First-principles data

MACE-MPA-0 (machine-learned potential) predicts that the (11-20) surface plane of Rh1 Sr2 Zn1 in R3m (8.6 Å thick) has a surface energy of 0.56 J/m2.
DFT-r2SCAN gives the (010) surface plane of Cu2 Hg1 Li2 S8 Si1 Sn1 Zn1 in P2 a surface energy of 0.52 J/m2.
DFT-PBEsol gives the (10-10) surface of Y3Pd2Zn in P-3m1 (8.5 Å film) a surface energy of 1.22 J/m2.
DFT-r2SCAN gives the (111) surface plane of Ir1 Mn2 in Cmmm a surface energy of 2.32 J/m2.
DFT-r2SCAN predicts that the (013) surface plane of Au2 In2 Sr1 in Pnma has a surface energy of 0.71 J/m2.
r2SCAN+D4 predicts that the (110) surface plane of C6 N6 O3 in P21 has a surface energy of 0.15 J/m2.
DFT-r2SCAN gives the (33-1) surface plane of B1 O3 Sc1 in C2/c a surface energy of 0.94 J/m2.
DFT-r2SCAN predicts that the (017) surface of MnCo3 in Immm has a surface energy of 2.60 J/m2.
r2SCAN+rVV10 gives the (210) surface of rock-salt PbTe in Fm-3m a surface energy of 0.43 J/m2.
DFT-r2SCAN gives the (02-21) surface plane of Al1 Mn3 V2 in P-3m1 a surface energy of 2.19 J/m2.
DFT-r2SCAN predicts that the (100) surface of Sc4CN in P2/m (ending in 2 Sc over CN) has a surface energy of 1.17 J/m2.
DFT-PBEsol gives the (100) surface plane of orthorhombic CaFeO3 (5.3 Å thick) a surface energy of 0.96 J/m2.
DFT-r2SCAN predicts that the (100) surface plane of Ca1 Hf3 N5 Sc1 in C2/m has a surface energy of 1.05 J/m2.
r2SCAN+rVV10 predicts that the (10-3) surface plane of Br1 Cu1 Se1 Te1 in P21/c has a surface energy of 0.30 J/m2.
DFT-r2SCAN predicts that the (110) surface plane of CsCl-type ZrZn (ZrZn-terminated, with ZrZn beneath) has a surface energy of 1.86 J/m2.
DFT-r2SCAN predicts that the (100) surface of HoCo2In in Pmma (ending in half a plane of Co over HoCoIn) has a surface energy of 1.51 J/m2.
r2SCAN+rVV10 gives the (01-12) surface plane of Al1 As2 K1 Zn1 in P3m1 a surface energy of 0.59 J/m2.
DFT-PBEsol predicts that the (100) surface plane of Ca1 La2 Mg5 in I4/mmm (5.0 Å thick) (remark: doubtful: the cells may differ in a second way, such as a distortion that only some of them made, so their differences needn't come from the stated change) has a surface energy of 0.72 J/m2.
DFT-r2SCAN gives the (110) surface plane of Mo4 Ta1 Ti1 in P4/mmm a surface energy of 2.85 J/m2.
HISS predicts that the (010) surface plane of Ba2 Bi1 Nb1 O6 in C2/m (12.0 Å thick) (remark: doubtful: it includes the strain energy of another functional's geometry) has a surface energy of 0.46 J/m2.
DFT-r2SCAN gives the (10-10) surface of Th2NiP2 in P63/mmc (no spin) a surface energy of 1.55 J/m2.
DFT-r2SCAN predicts that the (101) surface plane of In3 Zr1 in I4/mmm (terminated by half a plane of In, with In, In and Zr beneath) has a surface energy of 1.08 J/m2.
DFT-r2SCAN gives the (101) surface plane of Ca3 Pd2 Rh1 Sr3 in Pnma a surface energy of 0.57 J/m2.
r2SCAN+rVV10 gives the (121) surface plane of In2 Se4 Te1 in I4/m a surface energy of 0.43 J/m2.
DFT-HSE06 gives the (100) surface plane of As2 Ba2 Mg1 in Cmc21 (6.8 Å thick) a surface energy of 0.83 J/m2.
DFT-r2SCAN gives the (10-10) surface plane of Lu1 O3 Sc1 in P63cm a surface energy of 1.37 J/m2.
r2SCAN+U predicts that the (310) surface plane of Cu2 O3 in Fdd2 has a surface energy of 0.87 J/m2.
DFT-r2SCAN gives the (101) surface plane of Mn3 Si1 in I-4 a surface energy of 1.70 J/m2.
DFT-r2SCAN gives the (100) surface plane of B1 Ni4 Si1 in Pm (treated as non-magnetic) a surface energy of 2.29 J/m2.
r2SCAN+rVV10 predicts that the (010) surface of Cs2ZnCl4 in Pnma (ending in half a plane of Cl over Cs2ZnCl2 and 2 Cl) has a surface energy of 0.22 J/m2.
DFT-r2SCAN gives the (001) surface plane of Co1 Na1 O4 Pt1 in P4122 (treated as non-magnetic) (remark: may be polar) a surface energy of 1.46 J/m2.
DFT-r2SCAN predicts that the (011) surface of AuAl in Pnma has a surface energy of 1.03 J/m2.